Computed values

PBE+D3(BJ) run on Nb1 S4 W1 (Cm) finished: unit cell volume = 213.2 Å³, number of atoms in the cell = 12, volume per atom = 17.76 Å³
r2SCAN meta-GGA run on Ge1 Ir2 Y2 (C2/c) finished: unit cell volume = 402.0 Å³, number of atoms in the cell = 20
HSEsol run on rock salt YS (Fm-3m) finished: unit cell volume = 162.6 Å³, number of formula units Z = 4
HSE06 hybrid DFT run on Ag1 Lu17 O32 Sr6 (Pm) finished: unit cell volume (56 atoms) = 772.2 Å³
PET-OMat-S (machine-learned potential) run on Mg2BeHg3Te6 (P3m1) finished: unit cell volume (Z = 1) = 405.6 Å³
r2SCAN meta-GGA run on Ba2PdAuP2 (P-6m2) finished: unit cell volume = 150.6 Å³, number of atoms in the cell = 6
EAM (force field) run on Ag5 Ni4 (I4/mmm) finished: unit cell volume = 263.6 Å³, number of atoms in the cell = 18
r2SCAN meta-GGA run on Ag2 Al1 S2 Sc1 Te2 (C2) finished: unit cell volume = 432.7 Å³, number of atoms in the cell = 16, volume per atom = 27.04 Å³
GGA-PBEsol run on AgHgS (C2/m) (remark: doubtful: it relaxed to a cell whose proportions differ from the given one's by over 8%) finished: unit cell volume = 273.9 Å³, number of formula units Z = 4
rev-vdW-DF2 run on B6 N5 P1 (R32) finished: unit cell volume (hexagonal axes, 36 atoms) = 370.7 Å³
BLYP run on beta-GeS2 (P2_1/c) (remark: it relaxed far from the starting structure) finished: unit cell volume = 2913 Å³, number of formula units Z = 16
PET-MAD-S 1.6 (machine-learned potential) run on MnP-type ZrTe (Pnma) finished: unit cell volume = 198.8 Å³, number of formula units Z = 4
r²SCAN+rVV10 run on Ag4 Sb2 Sr1 (R-3m) finished: unit cell volume (hexagonal axes) = 483.4 Å³, number of formula units Z = 3
r2SCAN meta-GGA run on K1 S6 Sc3 Zr2 (R-3m) finished: unit cell volume (hexagonal axes) = 702.0 Å³, number of atoms in the cell = 36, volume per atom = 19.50 Å³
GGA-PBE run on CsCl-type RhAl finished: unit cell volume (Z = 1) = 27.07 Å³
r²SCAN+rVV10 run on Hg3 Mg1 Se4 (I-42m) finished: unit cell volume = 451.2 Å³, number of atoms in the cell = 16, volume per atom = 28.20 Å³
r²SCAN+rVV10 run on Li1 Mn1 Sb1 (F-43m) finished: unit cell volume = 265.3 Å³, number of atoms in the cell = 12, volume per atom = 22.11 Å³
HSE06 hybrid DFT run on Ca8SnGeP2 (I4/mmm) finished: unit cell volume = 717.8 Å³, number of formula units Z = 2, volume per atom = 29.91 Å³
SOGGA run on Al2 Ga1 N4 Sc1 (R3m) finished: unit cell volume (hexagonal axes, 24 atoms) = 277.4 Å³
r²SCAN+D3(BJ) run on rhombohedral ZnIn2S4 (R3m) finished: unit cell volume (hexagonal axes, 21 atoms) = 476.2 Å³
rev-vdW-DF2 run on Hf1 Se5 Te5 Zr4 (P3m1) finished: unit cell volume = 412.7 Å³, number of formula units Z = 1
HSE06 hybrid DFT run on Br6 Ca1 K1 Na1 Sr1 (R3) finished: unit cell volume (hexagonal axes) = 1066 Å³, number of formula units Z = 3
r²SCAN+rVV10 run on Tl2BeSe4 (I-42m) finished: unit cell volume = 367.8 Å³, number of formula units Z = 2
GGA-PBEsol run on Hf2 Mo1 Pb1 (P4/mmm) finished: unit cell volume (Z = 1) = 79.67 Å³